a-Al₄₀O₆₀, C interstitial defect (Cᵢ); DFT-HSE06 (remark: this method failed its lab check; a learned potential made the glass); standard deviation over sites of the +2/0 transition level above the valence band edge 0.40 eV; standard deviation over sites of the -1/-3 transition level above the valence band edge 0.29 eV; standard deviation over sites of the 0/-3 transition level above the valence band edge 0.18 eV
a-Zr₁₆.₆₇Si₁₆.₆₇O₆₆.₆₇, La substitutional on Zr (La_{Zr}); DFT-HSE06 (remark: this method failed its lab check; a learned potential made the glass); standard deviation over sites of the 0/-1 transition level above the valence band edge 0.13 eV
a-Ta₂₈.₅₇O₇₁.₄₃, Cd substitutional on Ta (Cd_{Ta}); DFT-HSE06 (remark: this method failed its lab check; a learned potential made the glass); standard deviation over sites of the -1/-2 transition level above the valence band edge 0.41 eV; standard deviation over sites of the -2/-3 transition level above the valence band edge 0.18 eV; standard deviation over sites of the -1/-3 transition level above the valence band edge 0.20 eV
amorphous InGaZnO4, Ag at an interstitial site (Ag(i)); DFT-HSE06 (remark: this method failed its lab check; a learned potential made the glass); standard deviation over sites of the +2/+1 transition level above the valence band edge 0.40 eV